Simulation summary

crystal  space group  functional  result
rhombohedral O3 Pb1 Sn1  R3m  PET-OMat-S (machine-learned potential)  unit cell volume (hexagonal axes, Z = 3) 216.4 Å³; volume per atom 14.43 Å³
cubic Al1 Pd3  Pm3̄m  r2SCAN  unit cell volume 58.19 Å³; number of atoms in the cell 4; volume per atom 14.55 Å³
monoclinic Co1 Ga1 Ni2 Se4  Cm  r2SCAN  unit cell volume 335.2 Å³; number of formula units Z 2; volume per atom 20.95 Å³
cubic Cr1 Mn2 Si1  Fm3̄m  r2SCAN  unit cell volume 216.5 Å³; number of atoms in the cell 16
cubic Cu3 S4 Ta1  P4̄3m  SevenNet-l3i5 (machine-learned potential)  unit cell volume (8 atoms) 147.4 Å³
orthorhombic Ag1 Cs2 S4 V1  Fddd  PBE  unit cell volume (64 atoms) 2095 Å³; volume per atom 32.74 Å³
zinc-blende ZnS  F-43m  PBE+D3(BJ)  unit cell volume (Z = 4) 155.2 Å³; volume per atom 19.39 Å³
Sc3Pd  Cmcm  r2SCAN  unit cell volume (Z = 4) 350.6 Å³
monoclinic ordered Sn₀.₅Ge₀.₅S₀.₂₅Se₀.₇₅  Pm  rVV10  unit cell volume 419.7 Å³; number of atoms in the cell 16; volume per atom 26.23 Å³
CaFeH3  Pm-3m  r2SCAN  unit cell volume 42.81 Å³; number of atoms in the cell 5; volume per atom 8.563 Å³
tetragonal Ni1 Pt2  I4/mmm  PBEsol  unit cell volume (6 atoms) 81.49 Å³
hexagonal Nb1 Te1  P6₃/mmc  LDA  unit cell volume (Z = 2) 81.41 Å³